Simulation summary

| formula | symmetry | method | remark | result |
|---|---|---|---|---|
| Zn10Mg5Ca3 | Cc | r2SCAN | - | magnetic moment 0.00 μB/formula unit |
| GeTaSe4 | P2/c | r²SCAN+rVV10 | - | net magnetic moment per formula unit 0.00 μB |
| Zr2O2SeS | P4/nmm | r²SCAN+rVV10 | - | net magnetic moment per formula unit 0.00 μB |
| InGaTe2 | R3m | r²SCAN+rVV10 | - | magnetic moment per formula unit 0.00 μB |
| Fe3YSr2O8 | P4/mmm | r²SCAN+U | - | total magnetic moment 0.00 μB per formula unit |
| Be7Cd8SnGe16P32 | I-4 | r²SCANh | - | magnetic moment 0.00 μB/formula unit |
| SmPt4B | P6/mmm | r2SCAN | 4f moments left out | total magnetic moment 0.00 μB per formula unit |
| AuCu4Ca | F-43m | r2SCAN | - | net magnetic moment per formula unit 0.00 μB |
| CoKGe2O6 | C2/c | PBE+U | - | net magnetic moment 0.00 μB/formula unit |
| Sn2AgNa3O6 | C2/m | HSE06 | - | total spin moment 0.00 μB per formula unit |
| VTa2LaO9 | P2_1 | r2SCAN | - | magnetic moment 0.00 μB/formula unit |
| Fe5Hf | F-43m | HSE12s | - | total magnetic moment per formula unit 12.75 μB |
| Al2GaTi | I4/mmm | r2SCAN | - | total spin moment per formula unit 0.00 μB |
| Zn2OS | Pna21 | HSEsol | - | total spin moment per formula unit 0.00 μB |
| Sn12AuAg3Hf20 | P-31m | r2SCAN | - | magnetic moment 0.00 μB per formula unit |
| Ti2ZrNbO8 | Imm2 | PBEsol | another spin order may be lower | net magnetic moment per formula unit 0.72 μB |
| Y2Co2In | Immm | PBEsol | - | magnetic moment 0.4 μB per formula unit |
| Ag3Sb | Fm-3m | r2SCAN | - | magnetic moment per formula unit 0.00 μB |
| FeGa4 | Im-3m | r2SCAN | - | total spin moment 1.9 μB/formula unit |
| Mn4FeAl2O | P-3m1 | PBEsol+SOC | another spin order may be lower | magnetic moment 7.74 μB/formula unit |
| Os2NaCsO8 | P-3m1 | r2SCAN | - | net magnetic moment 0.00 μB per formula unit |
| Fe2SrNaO6 | P4/mmm | r2SCAN | - | magnetic moment per formula unit 7.64 μB |
| AlBiO4 | P-42_1m | r2SCAN | - | magnetic moment 0.00 μB/formula unit |
| IrRhSe3 | R32 | r²SCAN+rVV10 | - | net moment per formula unit 0.00 μB |
| CuBiF6 | R-3 | r2SCAN | - | magnetic moment per formula unit 0.00 μB |
| Hg2ScBr5 | C2/m | r²SCAN+rVV10 | - | magnetic moment per formula unit 0.00 μB |
| NiCo5 | P2/m | WC | another spin order may be lower | total spin moment 8.76 μB/formula unit |
| PtNbGe | Pnma | PBEsol | - | total spin moment per formula unit 0.00 μB |
| AlKSi2O6 | I4_1 | r²SCAN0 | - | net magnetic moment per formula unit 0.00 μB |
| Pt5Zn4Ga | Cmmm | optB86b-vdW | - | total magnetic moment 0.00 μB/formula unit |
| Ba10K2Si4O19 | P4/m | r2SCAN | - | total spin moment 0.00 μB/formula unit |
| Pt3Co2Fe2 | Cmmm | r2SCAN | - | total spin moment per formula unit 11.40 μB |